Calculated properties

PtTaTe5 (space group No. 63), nanosheet, number of layers: 2 by r²SCAN+D3(BJ) -> cleaving energy 0.42 J/m²
Cr2MgBaO8 (space group No. 164) by DFT-r2SCAN -> effective mass of electrons 5.80 m_0